Computed values

With DFT-PBE, we obtain for GeNiPtSi (P2$_1$/m, #11) a unit cell volume of 116.7 Å³ and a number of formula units Z of 2.
With DFT-HSE06, we obtain for O$_{48}$OsSn$_{16}$Ti$_7$ (Cmmm, #65) a unit cell volume (Z = 2) of 1652 Å³.
With r2SCAN+rVV10, we obtain for Al$_{11}$O$_{18}$Rb$_3$ (Cm, #8) a cell volume V (Z = 2) of 755.2 Å³.
Calculations on AlGaPZr$_6$ (P$\bar{6}$, #174) with DFT-HSE06 yield a volume of the conventional unit cell of 180.8 Å³ and a number of atoms in the cell of 9.
Calculations on B$_2$CoTa$_2$ (Immm, #71) with DFT-PBEsol yield a cell volume V (Z = 2) of 108.3 Å³.
With PET-OMAD-S (machine-learned potential), we obtain for Ga$_3$PSb$_2$ (P3m1, #156) a unit-cell volume of 153.3 Å³ and a number of atoms in the cell of 6.
Calculations on KO$_6$Sn$_2$Y (Amm2, #38) with MACE-MPA-0+D3(BJ) (machine-learned potential) yield a cell volume of 268.2 Å³ and a number of atoms in the cell of 20.
With DFT-r2SCAN, we obtain for F$_6$SnTi (Fm$\bar{3}$m, #225) a volume of the unit cell of 618.9 Å³ and a number of formula units Z of 4.
Calculations on CdHfN2 (P3m1) with DFT-PBEsol yield a volume of the unit cell (4 atoms) of 53.61 Å³.
With DFT-HSE06, we obtain for FeLu$_4$Zn$_3$ (P4/mmm, #123) a unit cell volume (8 atoms) of 164.0 Å³.
Calculations on Br$_4$CdMg (R$\bar{3}$m, #166) with r2SCAN+rVV10 yield a conventional cell volume (hexagonal axes) of 498.6 Å³, a number of formula units Z of 3 and a volume per atom of 27.70 Å³.
With DFT-r2SCAN, we obtain for PtZn2 (Pnma) a unit cell volume of 170.3 Å³ and a number of atoms in the cell of 12.
Calculations on rock-salt vanadium carbide (Fm$\bar{3}$m, #225) with optB86b-vdW yield a cell volume V of 71.03 Å³ and a number of atoms in the cell of 8.
Calculations on CaRh3Sb2 (C2/m) with DFT-r2SCAN yield a unit cell volume of 699.5 Å³ and a number of atoms in the cell of 36.
Calculations on C$_2$MnV (P$\bar{6}$m2, #187) with DFT (LDA) yield a unit-cell volume of 32.26 Å³, a number of formula units Z of 1 and a volume per atom of 8.065 Å³.
With DFT-r2SCAN, we obtain for InAlAsSb (P3m1) a conventional cell volume of 115.6 Å³ and a number of atoms in the cell of 4.